Calculated properties

Calculations on MgCdZn3S5 (space group R3m) (-1% uniaxial strain along [1-100]) with DFT (LDA) yield a calculated direct band gap of 1.429 eV.